First-principles data

Task: estimate the HSE06 + SOC result for electrons in BaPbSi2O6 (Cmcm).
Answer: (PF/τ)_max (300 K) 11 ×10¹⁰ W/(m K² s), (PF/τ)_max (600 K) 19 ×10¹⁰ W/(m K² s) and (PF/τ)_max (900 K) 24 ×10¹⁰ W/(m K² s)

Q: What does HSE06 + SOC give for negative charge carriers (e⁻) in rhombohedral K4BeP2 (R-3m)?
A: The (PF/τ)_max (300 K) is 2.3 ×10¹⁰ W/(m K² s), the (PF/τ)_max (600 K) is 6.4 ×10¹⁰ W/(m K² s) and the (PF/τ)_max (900 K) is 11 ×10¹⁰ W/(m K² s).